Calculated properties

NbH10C4OS2Cl3 (P1) by r2SCAN+rVV10 -> effective electron mass along a direction 3° from [010] 3.6 m_0, electron effective mass m_e* at 19° from the (001) normal 41 m_0
AcSF (P4/nmm), iron dopant on an actinium site by DD-RSH-CAM -> (+/0) charge transition level above the VBM 0.38 eV, (+/0) charge transition level below the CBM 3.20 eV, (0/-) charge transition level above the VBM 1.27 eV, (0/-) charge transition level below the CBM 2.30 eV
cesium thallium indium bromide Cs2TlInBr4 (P2/m) by r2SCAN -> mean electronic dielectric constant ε_∞ 3.311, zero-frequency electronic refractive index (directional average) 1.820
copper platinum selenide CuPt2Se4 (P2/m) by r2SCAN -> E_f -0.38 eV per atom
lanthanum titanium oxide La3Ti4O12 (Pnma) by r2SCAN+U -> E_f -3.59 eV per atom
MgCN2 (I-42d) by r2SCAN+rVV10 -> volumetric mass density 1.98 g/cm³, cohesive energy 5.46 eV per atom
Ba4Fe2S4I5 (I4/m) by r2SCAN (remark: the magnetic order is undecided) -> net magnetization 0.00 μB/atom
intermetallic WCrPt6 (P4/mmm) by r2SCAN+SOC -> magnetocrystalline anisotropy constant -3.15 MJ/m³, E_MAE -2.4 meV per magnetic atom, spin magnetization μ₀M 0.42 T
scandium germanide Sc5Ge4 (Pnma), at 600 K by r2SCAN (remark: metallic, and in good metals electrons carry most of the heat; by PBEsol, their part is 4.6 W/(m K) at 300 K; the lattice part leaves out scattering by electrons, so may be too high) -> κ_L ∥ a (within one 100 nm grain) 1.3 W/mK, lattice thermal conductivity along the b axis within a single 100 nm grain 1.3 W/mK, intragrain lattice thermal conductivity along c for a grain size of 100 nm 1.2 W/mK
intermetallic Ca8Pt2Sn (C2/m), Mössbauer signal from 119Sn nuclei by r2SCAN -> isomer shift (IS) at the Sn site relative to CaSnO3 or SnO2 1.87 mm/s, ΔE_Q(Sn) -0.72 mm/s, V_zz at the Sn nucleus 8.39 ×10²¹ V/m², Sn-site field-gradient asymmetry parameter 0.45
ZnIr2Te4 (Fd-3m) by SCAN0 -> theoretical band gap 1.67 eV
lanthanum cobalt gallium carbide La2Co2GaC (Immm) by r2SCAN -> largest sphere-integrated spin magnetic moment 0.74 Bohr magnetons
Co21Sn2B6 (Fm-3m) by r2SCAN -> E_f -0.08 eV per atom
intermetallic SrGa2Bi (P4/mmm) by PBEsol -> bulk modulus 42 GPa
intermetallic TiCoNiRh (Pmmm) by r2SCAN+SOC -> titanium orbital moment m_orb for S ∥ a -0.003 Bohr magnetons, cobalt orbital moment m_orb for S ∥ a 0.072 Bohr magnetons, nickel orbital moment m_orb for S ∥ a 0.008 Bohr magnetons
intermetallic Cs6Pt5 (R-3) by r2SCAN -> volume per atom 34.5 A^3/atom
ericlaxmanite (Cu4O(AsO4)2) by r2SCAN and HSE06 -> total (electronic + ionic) dielectric constant 9.6
Eu2NH (R-3m) by HSE06 -> theoretical direct band gap 0.81 eV
BaPdPt2 (R-3m) by PBEsol -> G 52 GPa, E 138 GPa
BaMoO4 (C2/m), (001) surface, ending in BaO2 (out of BaO3) over 2 O, from the bulk band edges by r2SCAN -> E_vac − E_VBM 6.63 eV
silver palladium selenide AgPd6Se8 (R-3) by r2SCAN -> unscreened free-carrier plasma energy ħω_p 2.20 eV, smallest principal Drude plasma energy ħω_p 2.07 eV, energy of the lowest-lying plasmon 18.42 eV, plasmonic figure of merit −ε′/ε″ at 633 nm 0.07, fraction of incident sunlight absorbed by an opaque specimen 45 %, visible transmittance T_vis at a film thickness of 10 nm 28 %
Hf2TiPt9 (P4/mmm) by r2SCAN -> L* value 81, a* value 0.00, yellowness (b*) 0.00, C* (CIELAB color) 0.00
Au4GeBi2 (P21/m) by r2SCAN -> theoretical band gap 0.00 eV
intermetallic Ta2TiMo9 (Immm) by EAM (force field) -> polycrystalline transverse sound velocity 3.101 km s⁻¹, Debye temperature Θ_D from the average sound velocity 408.7 K